Computed values

Cu1 S4 Y6 [Cmcm] by r2SCAN => bandwidth of hyperbolic dispersion 0.00 eV, interband ε_2 averaged over 800–2500 nm 29
Bi3 In5 S12 [C2/m], N substitutional on S, Wyckoff 4i, at 0.19 0 0.35 in direct coordinates by HSE06 => (+3/-1) CTL above the VBM 0.90 eV, (+3/-1) CTL below the CBM 1.18 eV